Calculated properties

Calculations on Cs2HgTe2 (I4/mmm) with r2SCAN+rVV10 yield a calculated smallest direct gap including spin–orbit coupling (SOC) of 1.70 eV.